Simulation summary

compound, symmetry, theory, result
barium indium oxide Ba3In2O6, "I4/mmm, no. 139", SevenNet-0 (machine-learned potential), cell volume V 398.1 Å³; number of formula units Z 2; volume per atom 18.09 Å³
ThCr2Si2-type BaRh2As2, -, GGA-PBE, unit cell volume (Z = 2) 216.8 Å³
intermetallic CaY2Pd, "P4/mmm, no. 123", GGA-PBEsol, volume of the unit cell (4 atoms) 113.1 Å³
lanthanum yttrium gallium silicide LaYGaSi, "F-43m, no. 216", r²SCAN, unit cell volume 388.1 Å³; number of formula units Z 4
Te, P3121, SCAN, volume of the conventional unit cell (3 atoms) 101.1 Å³
face-centered cubic gold, -, GGA-PBE, unit cell volume (4 atoms) 71.76 Å³; volume per atom 17.94 Å³
copper, "Fm-3m, no. 225", GGA-PBEsol, conventional cell volume (4 atoms) 45.72 Å³
TiNbCo4, F-43m, MACE-MPA-0 (machine-learned potential), volume of the conventional unit cell 303.9 Å³; number of formula units Z 4
calcium manganese oxide Ca5Mn2O8, "Immm, no. 71", r²SCAN, conventional cell volume 398.4 Å³; number of formula units Z 2
mercury selenide, "P3_221, no. 154", PET-OMat-S+D3(BJ) (machine-learned potential), cell volume (6 atoms) 155.4 Å³
ThTi6N2, P21212, r²SCAN, volume of the conventional unit cell (Z = 8) 1134 Å³; volume per atom 15.75 Å³
Sc2Pd2AgAu, Amm2, HSE12s, unit-cell volume (Z = 2) 213.1 Å³
Cu2GeTeS2, "Cc, no. 9", r²SCAN, cell volume 501.6 Å³; number of atoms in the cell 24
zirconium titanium boride ZrTiB4, "Cmmm, no. 65", r²SCAN, volume of the conventional unit cell 234.0 Å³; number of atoms in the cell 24; volume per atom 9.750 Å³
intermetallic Fe3CoPtNi, "Amm2, no. 38", PET-OMat-S (machine-learned potential), unit cell volume (12 atoms) 146.2 Å³
face-centered cubic cobalt, -, DFT-LDA, conventional cell volume 40.15 Å³; number of atoms in the cell 4
intermetallic Li7Sn, "Fm-3m, no. 225", r²SCAN, unit cell volume (Z = 4) 606.7 Å³; volume per atom 18.96 Å³
WC-type hafnium monosulfide, "P-6m2, no. 187", PET-MAD-S 1.6 (machine-learned potential), unit cell volume 34.13 Å³; number of formula units Z 1
molybdenum cobalt boride Mo2CoB2, "Immm, no. 71", BEEF-vdW, unit-cell volume 103.2 Å³; number of formula units Z 2
spinel mercury indium sulfide, -, BEEF-vdW, unit-cell volume (56 atoms) 1374 Å³; volume per atom 24.54 Å³
FeNiSb6, Pn-3, r²SCAN, unit cell volume 752.6 Å³; number of atoms in the cell 32
lanthanum lutetium bismuth oxide LaLuBi2O6, "R3, no. 146", r2SCAN+D4, "volume of the conventional unit cell (hexagonal axes, Z = 3) 480.3 Å³; volume per atom 16.01 Å³"
CsGeN, "P4/nmm, no. 129", r2SCAN-L, cell volume 194.6 Å³; number of formula units Z 2; volume per atom 32.43 Å³
lithium beryllium chromium oxide LiBe2CrO4, "R-3m, no. 166", r2SCAN+U, "cell volume (hexagonal axes, Z = 3) 188.4 Å³"
intermetallic InGaBi2, "R3m, no. 160", GGA-PBE, unit cell volume (hexagonal axes) 446.5 Å³; number of formula units Z 3; volume per atom 37.21 Å³
beryllium zinc sulfide BeZnS2, "Pmn2_1, no. 31", GGA-PBEsol, cell volume (8 atoms) 132.4 Å³
intermetallic Hf4RhAu, "P4/mmm, no. 123", r2SCAN+SOC, unit cell volume (6 atoms) 116.5 Å³
RhSbSe, "P2_13, no. 198", r²SCAN, volume of the conventional unit cell (Z = 4) 241.1 Å³; volume per atom 20.09 Å³
SiGe, "R-3m, no. 166", PET-OMAD-S (machine-learned potential), unit-cell volume (hexagonal axes) 254.7 Å³; number of formula units Z 6
intermetallic PtCuGaZn, "F-43m, no. 216", MACE-MPA-0 (machine-learned potential), cell volume V 225.7 Å³; number of atoms in the cell 16
dysprosium cobalt aluminum silicide DyCoAl4Si2, "P4/mmm, no. 123", r²SCAN, cell volume (Z = 1) 132.4 Å³
Rb2LiMnBr6, P-3m1, r2SCAN+U+rVV10, cell volume V 290.3 Å³; number of atoms in the cell 10; volume per atom 29.03 Å³